Simulation summary

We ran evGW0 from r²SCAN on AlAsO<sub>4</sub> (aluminium arsenate) (space group P3<sub>1</sub>21, no. 152) and found that its minimum direct band gap (evGW0) is 8.52 eV.

We ran evGW0 from r²SCAN on stibioclaudetite (AsO<sub>3</sub>Sb) and found that its minimum direct band gap (evGW0) is 5.57 eV.

When CdAs<sub>2</sub> (cadmium diarsenide) (space group I4<sub>1</sub>22, no. 98) is calculated with evGW0 from r²SCAN, the minimum direct band gap (evGW0) is 1.56 eV.